{"formula": "Bi2CuFeO6", "sg": "No. 146", "xc": "r2SCAN+U", "unit cell volume (hexagonal axes, Z = 3) [Å³]": 363.0}
{"formula": "CsInSiO4", "sg": "No. 33", "xc": "r2SCAN+rVV10", "unit cell volume (28 atoms) [Å³]": 507.1}
{"formula": "AuTaO3", "sg": "No. 167", "xc": "r²SCAN", "unit cell volume (hexagonal axes) [Å³]": 365.5, "number of atoms in the cell": 30}
{"formula": "Ga2Al2Te3Se3", "sg": "No. 8", "xc": "optB86b-vdW", "unit cell volume [Å³]": 521.6, "number of atoms in the cell": 20}
{"formula": "Mg7Si2Sb2", "sg": "No. 35", "xc": "r2SCAN+rVV10", "unit cell volume [Å³]": 539.9, "number of atoms in the cell": 22}
{"formula": "BeBrCl", "sg": "No. 65", "xc": "r2SCAN+rVV10", "unit cell volume (12 atoms) [Å³]": 278.4, "volume per atom [Å³]": 23.20}
{"formula": "AgGa3As2Se2", "sg": "No. 115", "xc": "optB88-vdW", "unit cell volume (Z = 1) [Å³]": 201.8}
{"formula": "GaSbBr", "sg": "No. 164", "xc": "vdW-DF-C09", "unit cell volume (Z = 2) [Å³]": 158.7}